* IrPd3 intermetallic [I4/mmm]: r2SCAN real permittivity ε′ at 633 nm -26, imaginary permittivity ε″ at 633 nm 28
* AgZn5Al2 intermetallic [Pbam]: r2SCAN real permittivity ε′ at 633 nm -31, imaginary permittivity ε″ at 633 nm 8.7
* gold indium germanide (Au8In2Ge) [Immm]: r2SCAN real permittivity ε′ at 633 nm -16, imaginary permittivity ε″ at 633 nm 18
* scandium titanium nitride (Sc5TiN6) [C2/m]: r2SCAN real permittivity ε′ at 633 nm 6.1, imaginary permittivity ε″ at 633 nm 0.60
* lanthanum copper silver germanide (La2Cu4AgGe3) [P-4m2]: r2SCAN real permittivity ε′ at 633 nm -0.99, imaginary permittivity ε″ at 633 nm 15
* TiNbMo intermetallic [Fmm2]: r2SCAN real permittivity ε′ at 633 nm -4.7, imaginary permittivity ε″ at 633 nm 23
* rock salt scandium monoantimonide [Fm-3m]: r²SCAN+rVV10 real permittivity ε′ at 633 nm 7.9, imaginary permittivity ε″ at 633 nm 16
* ScPtGaSi [Amm2]: r2SCAN real permittivity ε′ at 633 nm 4.5, imaginary permittivity ε″ at 633 nm 26
* MnPd5In4 intermetallic [P4/mmm]: r2SCAN real permittivity ε′ at 633 nm -6.2, imaginary permittivity ε″ at 633 nm 7.3
* Ba3AsBr2 [Immm]: r²SCAN+rVV10 real permittivity ε′ at 633 nm 4.0, imaginary permittivity ε″ at 633 nm 1.3
* Rh4GeSb3 [Pm]: r2SCAN real permittivity ε′ at 633 nm 9.8, imaginary permittivity ε″ at 633 nm 24
* LaPd4Ga6 [P-6m2]: r2SCAN real permittivity ε′ at 633 nm -12, imaginary permittivity ε″ at 633 nm 16
* BaRhCuZn intermetallic [R3m]: r2SCAN real permittivity ε′ at 633 nm -2.1, imaginary permittivity ε″ at 633 nm 15
* Zr2TiCu intermetallic [P4/mmm]: r2SCAN real permittivity ε′ at 633 nm -13, imaginary permittivity ε″ at 633 nm 22
* VMo2 intermetallic [I4/mmm]: r2SCAN real permittivity ε′ at 633 nm 0.50, imaginary permittivity ε″ at 633 nm 28
* Y2NiIrAl4 intermetallic [Amm2]: r2SCAN real permittivity ε′ at 633 nm -1.6, imaginary permittivity ε″ at 633 nm 19